Calculations on TlH2PO3 in Pna21 with DFT-r2SCAN yield a mean phonon frequency (Tl) of 48 cm-1, a mean phonon frequency (H) of 1505 cm-1, a mean phonon frequency (P) of 558 cm-1 and a mean phonon frequency (O) of 449 cm-1. With r²SCAN+U, we obtain for MgCrF6 in No. 148 an elastic constant (C11) of 65.5 GPa, an elastic constant (C12) of -18.2 GPa, an elastic constant (C13) of 25.0 GPa, an elastic constant (C33) of 102 GPa, an elastic constant (C44) of 53.1 GPa and an elastic constant (C14) of -23.8 GPa. Calculations on PbGe3 in No. 122 with PET-OMat-S (machine-learned potential) yield an elastic constant C44 of 34.19 GPa, a Poisson's ratio (Hill average) of 0.262, a longitudinal speed of sound in a polycrystal of 3.620 km/s, a transverse speed of sound in a polycrystal of 2.055 km/s and an elastic Debye temperature of 223.2 K. Calculations on Ni2PdGe4 in No. 166 with DFT-r2SCAN yield a permittivity at 633 nm (ε1) of -2.3 and a permittivity at 633 nm (ε2) of 18. With DFT-r2SCAN, we obtain for Y6MgAl3 in No. 11 a plasma frequency of 1.47 eV, a rms Fermi velocity of 1.67 ×10⁵ m/s, a resistivity times mean free path of 41.7 ×10⁻¹⁶ Ω m², a lowest plasma frequency of 1.20 eV, a highest plasma frequency of 1.68 eV and a resistivity times mean free path along best axis of 35.6 ×10⁻¹⁶ Ω m². Calculations on BaAsSe2 in No. 5 with r²SCAN+rVV10 yield an energy above hull of 77 meV/atom, a cohesive energy of 3.91 eV/atom and a density of 4.97 g/cm³. With r²SCAN+rVV10 shifted to the HSE06 gap, we obtain for C2H8N5O3P in No. 14 a refractive index at long wavelengths of 1.63, an electronic permittivity of 2.66, a refractive index at 589 nm of 1.65, a birefringence at long wavelengths of 0.248, a birefringence at 589 nm of 0.264 and a Abbe number of 44. Experiment gives NaH3Se2O6 (P21/c) a formation enthalpy of -1316.6 kJ/mol (single crystal, 298.15 K, solution/reaction calorimetry). Calculations on NaH3Se2O6 in No. 14 with LAK yield a formation energy of -1.1 eV/atom. With DFT-r2SCAN, we obtain for Hf3La on top of hafnium oxide (remark: a learned potential made the glass; this method failed a lab check: effective work function on HfO₂) an effective work function of 3.355 eV. With r²SCAN+rVV10, we obtain for P6/mmm TaB2(10-11) on C2/m Al2O3(100) a shortest distance across of 2.52 Å and an interface dipole of 0.85 eV. With DFT-r2SCAN, we obtain for L12 MnPd3 in No. 221 a quadrupole coupling size (Pd) of 39.8 MHz and a highest NQR line (Pd) of 11.8 MHz. With DFT-r2SCAN, we obtain for PdCu6Sn in No. 187 an interband ε2 (3 eV) of 8.9 and an interband ε2 (5 eV) of 6.4. Calculations on the titanium monoselenide (10-10)/yttrium nitride (100) interface with r²SCAN+rVV10 yield a shortest distance across of 2.88 Å and an interface dipole of 0.60 eV. With PBEsol+DMFT at 600 K with U = 5.2 eV, we obtain for CaTi2O4-type Fe3O4 (u: 5.2, double counting: following, bands: pbesol, kelvin: 600) a magnetic ions' share of the states at the poorer edge of the gap by DMFT, taken as 0 if there is no gap or a wide band sets it of 43 %. With DFT-PBEsol, we obtain for PbCaSn2O6 in No. 123 a volume of 13 Å³/atom. With DFT-HSE06, we obtain for KTlCaCl4 in No. 107 a theoretical least direct gap of 5.43 eV, a theoretical band gap with spin-orbit coupling of 5.04 eV and a theoretical least direct gap with spin-orbit coupling of 5.04 eV.